Simulation summary

formula & space group & system & method & remark & surface energy [J/m²] \\
\hline
MoTa$_2$Ti & F$\bar{4}$3m & (210) surface & r²SCAN & - & 2.53 \\
Zn$_6$IrCa$_2$ & P$\bar{3}$m1 & (10$\bar{1}$0) surface, 9.6 Å thick & r²SCAN & - & 0.82 \\
chalcopyrite InCuTe$_2$ & - & (110) surface, outermost layer Te, subsurface CuIn & r2SCAN+rVV10 & - & 0.47 \\
Er6Cu2Al & Immm & (110) surface & r²SCAN & - & 1.29 \\
Ga$_2$CoFe$_4$ & R$\bar{3}$m & (0001) surface, 17.4 Å thick & HSE06 & doubtful: it includes the strain energy of another functional's geometry & 2.36 \\
Zn$_3$Sr$_3$Te$_2$O$_{12}$ & Ia$\bar{3}$d & (110) surface & r2SCAN+rVV10 & may be polar & 1.39 \\
ZnSe$_2$O$_5$ & C2/c & (010) surface, outermost layer 2 O, subsurface ZnO & r²SCAN & - & 0.34 \\
AlZn$_4$Ag$_5$ & P4/mmm & (111) surface & r²SCAN & - & 0.97 \\
Ga(SO4)F & No. 2 & (001) slab, terminated by a half layer of Ga, with O beneath & r²SCAN & - & 0.78 \\
Ti$_2$Sr$_2$O$_5$ & P4/mmm & (101) surface & r²SCAN & - & 1.14 \\
Fe$_5$Ge$_2$ & R$\bar{3}$m & (01$\bar{1}$5) surface & r2SCAN+rVV10 & - & 1.87 \\
BiSr$_2$F$_2$ & I4/mmm & (101) surface, 3.9 Å thick & HSE06 & doubtful: it includes the strain energy of another functional's geometry & 0.54 \\
Ba3Ta2O7 & I4/mmm & (001) surface & r²SCAN & - & 0.44 \\
BiNbO4 & Pnna & (100) surface & r²SCAN & - & 0.80 \\
NiTe & I4/m & (100) surface, 13.6 Å thick & r²SCAN & - & 0.62 \\
CaZr$_2$Ge$_2$O$_{12}$B$_2$ & R$\bar{3}$ & (0001) surface & r²SCAN & may be polar & 2.50 \\
SrN$_6$ & Fddd & (011) surface & r²SCAN & - & 0.24 \\
MgSnN2 & Pna21 & (210) surface & r²SCAN & may be polar & 1.88 \\
K$_2$SnN$_6$H$_{12}$ & R$\bar{3}$ & (10$\bar{1}$1) surface, outermost layer H, subsurface NH$_2$ & r²SCAN & - & 0.11 \\
A15 PtMo$_3$ & - & (310) surface & r2SCAN+rVV10 & - & 3.31 \\
Sn$_3$Ag$_4$Se$_8$ & R$\bar{3}$m & (02$\bar{2}$1) surface & r2SCAN+rVV10 & - & 0.47 \\
Be$_2$MgN$_2$ & P$\bar{3}$m1 & (0001) surface & r²SCAN & - & 1.46 \\
CaPdBi2 & P4/nmm & (001) surface & r²SCAN & - & 0.53 \\
Ca$_4$Al$_6$O$_{14}$ & Fmm2 & (010) surface & r²SCAN & - & 1.28 \\